Simulation summary

| crystal | space group | case | method | remark | result |
|---|---|---|---|---|---|
| CuSbF6 | Fm-3m | electrons | HSE06 + SOC | - | max. power factor/τ (T = 300 K) 3.2 ×10¹⁰ W/(m K² s); max. power factor/τ (T = 600 K) 8.8 ×10¹⁰ W/(m K² s); max. power factor/τ (T = 900 K) 16 ×10¹⁰ W/(m K² s) |
| BaS3 | P-421m | holes | r2SCAN + SOC | - | maximum power factor per unit relaxation time (PF/τ) for Seebeck magnitudes ≥ 100 μV/K at 300 K 10 ×10¹⁰ W/(m K² s) |
| Sr5(AsO4)3F | P6_3/m | hole transport | r2SCAN + SOC | The holes are so heavy that they may hop rather than move in bands, which the calculation assumes | max. power factor/τ (T = 300 K) 4.1 ×10¹⁰ W/(m K² s); max. power factor/τ (T = 600 K) 5.3 ×10¹⁰ W/(m K² s); max. power factor/τ (T = 900 K) 5.2 ×10¹⁰ W/(m K² s) |
| C2H5LiS | P21/c | electrons | r2SCAN + SOC | - | max. power factor/τ (T = 300 K) 4.0 ×10¹⁰ W/(m K² s); max. power factor/τ (T = 600 K) 11 ×10¹⁰ W/(m K² s); max. power factor/τ (T = 900 K) 17 ×10¹⁰ W/(m K² s) |
| ErP (erbium phosphide) | Fm-3m | conduction-band electrons | r2SCAN + SOC | The undoped crystal's own electrons and holes change the coefficient by 10 μV/K or more up to 10²⁰ per cm³ at 300 K, up to 10²⁰ at 600 K and up to 10²¹ at 900 K, and the second set's often at heavier doping and lower temperature too. Those values hang on the overlap, and on giving electrons and holes the same relaxation time. r2SCAN can close a real gap. In the DFT code and without spin-orbit coupling, HSE06 gives these bands no gap | max. power factor/τ (T = 300 K) 2.0 ×10¹⁰ W/(m K² s); max. power factor/τ (T = 600 K) 7.6 ×10¹⁰ W/(m K² s); max. power factor/τ (T = 900 K) 16 ×10¹⁰ W/(m K² s) |
| HgCd2SeS2 | Cmc2_1 | hole transport | HSE06 + SOC | - | maximum power factor per unit relaxation time (PF/τ) for Seebeck magnitudes ≥ 100 μV/K at 300 K 6.2 ×10¹⁰ W/(m K² s) |
| Na5ReO6 | C2/m | conduction-band electrons | HSE06 + SOC | - | max. power factor/τ (T = 300 K) 12 ×10¹⁰ W/(m K² s); max. power factor/τ (T = 600 K) 18 ×10¹⁰ W/(m K² s); max. power factor/τ (T = 900 K) 17 ×10¹⁰ W/(m K² s) |
| ScNbS4 | C2/m | holes | r2SCAN + SOC | The undoped crystal's own electrons and holes change the coefficient by 10 μV/K or more up to 10²⁰ per cm³ at 300 K, up to 10²⁰ at 600 K and up to 10²⁰ at 900 K, and the second set's often at heavier doping and lower temperature too. Those values, of which some even have their sign reversed, hang on the gap, and on giving electrons and holes the same relaxation time. r2SCAN usually makes a gap too narrow. HSE06 gives these bands a gap of 0.32 eV | max. power factor/τ (T = 300 K) 10 ×10¹⁰ W/(m K² s); max. power factor/τ (T = 600 K) 31 ×10¹⁰ W/(m K² s); max. power factor/τ (T = 900 K) 53 ×10¹⁰ W/(m K² s) |
| YCuSnSe2S | Cmcm | conduction-band electrons | HSE06 + SOC | - | max. power factor/τ (T = 300 K) 28 ×10¹⁰ W/(m K² s); max. power factor/τ (T = 600 K) 54 ×10¹⁰ W/(m K² s); max. power factor/τ (T = 900 K) 72 ×10¹⁰ W/(m K² s) |
| CsCu3O2 | P-3m1 | conduction-band electrons | HSE06 + SOC | - | max. power factor/τ (T = 300 K) 16 ×10¹⁰ W/(m K² s); max. power factor/τ (T = 600 K) 45 ×10¹⁰ W/(m K² s); max. power factor/τ (T = 900 K) 70 ×10¹⁰ W/(m K² s) |
| CaCuSb | P63/mmc | electrons | r2SCAN + SOC | The undoped crystal's own electrons and holes change the coefficient by 10 μV/K or more up to 10²⁰ per cm³ at 300 K, up to 10²¹ at 600 K and up to 10²¹ at 900 K, and the second set's often at heavier doping and lower temperature too. Those values hang on the overlap, and on giving electrons and holes the same relaxation time. r2SCAN can close a real gap. HSE06 gives these bands a gap of 0.11 eV | maximum power factor per unit relaxation time (PF/τ) for Seebeck magnitudes ≥ 100 μV/K at 300 K 35 ×10¹⁰ W/(m K² s) |
| Al4As2O9 | Pbam | hole transport | r2SCAN + SOC | - | max. power factor/τ (T = 300 K) 16 ×10¹⁰ W/(m K² s); max. power factor/τ (T = 600 K) 29 ×10¹⁰ W/(m K² s); max. power factor/τ (T = 900 K) 32 ×10¹⁰ W/(m K² s) |
| Sr3Sc2TeO9 | P-3m1 | holes | HSE06 + SOC | - | max. power factor/τ (T = 300 K) 19 ×10¹⁰ W/(m K² s); max. power factor/τ (T = 600 K) 43 ×10¹⁰ W/(m K² s); max. power factor/τ (T = 900 K) 58 ×10¹⁰ W/(m K² s) |
| ordered Hf0.5Zr0.5O2 | Cmmm | hole transport | r2SCAN + SOC | - | max. power factor/τ (T = 300 K) 5.8 ×10¹⁰ W/(m K² s); max. power factor/τ (T = 600 K) 16 ×10¹⁰ W/(m K² s); max. power factor/τ (T = 900 K) 32 ×10¹⁰ W/(m K² s) |
| K2CuTaSe4 | Fddd | holes | r2SCAN + SOC | - | max. power factor/τ (T = 300 K) 11 ×10¹⁰ W/(m K² s); max. power factor/τ (T = 600 K) 24 ×10¹⁰ W/(m K² s); max. power factor/τ (T = 900 K) 32 ×10¹⁰ W/(m K² s) |
| ordered AgAlTe1.5Se0.5 | C2 | conduction-band electrons | r2SCAN + SOC | - | max. power factor/τ (T = 300 K) 1.5 ×10¹⁰ W/(m K² s); max. power factor/τ (T = 600 K) 6.4 ×10¹⁰ W/(m K² s); max. power factor/τ (T = 900 K) 16 ×10¹⁰ W/(m K² s) |
| K2B6H6 | Fm-3m | electrons | r2SCAN + SOC | - | maximum power factor per unit relaxation time (PF/τ) for Seebeck magnitudes ≥ 100 μV/K at 300 K 14 ×10¹⁰ W/(m K² s) |
| Be2SeS | I-42d | holes | r2SCAN + SOC | - | max. power factor/τ (T = 300 K) 10 ×10¹⁰ W/(m K² s); max. power factor/τ (T = 600 K) 37 ×10¹⁰ W/(m K² s); max. power factor/τ (T = 900 K) 71 ×10¹⁰ W/(m K² s) |
| Ag3PTe4 | Pmn21 | electrons | r2SCAN + SOC | The undoped crystal's own electrons and holes change the coefficient by 10 μV/K or more up to 10¹⁸ per cm³ at 300 K, up to 10¹⁹ at 600 K and up to 10²⁰ at 900 K, and the second set's often at heavier doping and lower temperature too. Those values, of which some even have their sign reversed, hang on the gap, and on giving electrons and holes the same relaxation time. r2SCAN usually makes a gap too narrow. HSE06 gives these bands a gap of 0.52 eV | max. power factor/τ (T = 600 K) 20 ×10¹⁰ W/(m K² s); max. power factor/τ (T = 900 K) 26 ×10¹⁰ W/(m K² s) |
| AuGa5Te8 | C2 | conduction-band electrons | r2SCAN + SOC | The undoped crystal's own electrons and holes change the coefficient by 10 μV/K or more up to 10¹⁸ per cm³ at 300 K, up to 10¹⁹ at 600 K and up to 10¹⁹ at 900 K, and the second set's often at heavier doping and lower temperature too. Those values hang on the gap, and on giving electrons and holes the same relaxation time. r2SCAN usually makes a gap too narrow. HSE06 gives these bands a gap of 0.44 eV | maximum power factor per unit relaxation time (PF/τ) for Seebeck magnitudes ≥ 100 μV/K at 300 K 3.3 ×10¹⁰ W/(m K² s) |
| AgInGeSe4 | I-4 | conduction-band electrons | r2SCAN + SOC | - | max. power factor/τ (T = 300 K) 2.1 ×10¹⁰ W/(m K² s); max. power factor/τ (T = 600 K) 9.2 ×10¹⁰ W/(m K² s); max. power factor/τ (T = 900 K) 18 ×10¹⁰ W/(m K² s) |
| KScH2As2O8 | C2/c | holes | r2SCAN + SOC | The holes are so heavy that they may hop rather than move in bands, which the calculation assumes | max. power factor/τ (T = 300 K) 4.4 ×10¹⁰ W/(m K² s); max. power factor/τ (T = 600 K) 6.4 ×10¹⁰ W/(m K² s); max. power factor/τ (T = 900 K) 7.3 ×10¹⁰ W/(m K² s) |
| TiS3 (titanium trisulfide) | P2_1/m | conduction-band electrons | HSE06 + SOC | - | max. power factor/τ (T = 300 K) 6.3 ×10¹⁰ W/(m K² s); max. power factor/τ (T = 600 K) 16 ×10¹⁰ W/(m K² s); max. power factor/τ (T = 900 K) 28 ×10¹⁰ W/(m K² s) |
| Cs2PtF6 (cesium hexafluoroplatinate(IV)) | P-3m1 | hole transport | r2SCAN + SOC | The holes are so heavy that they may hop rather than move in bands, which the calculation assumes | max. power factor/τ (T = 300 K) 0.31 ×10¹⁰ W/(m K² s); max. power factor/τ (T = 600 K) 0.16 ×10¹⁰ W/(m K² s); max. power factor/τ (T = 900 K) 0.11 ×10¹⁰ W/(m K² s) |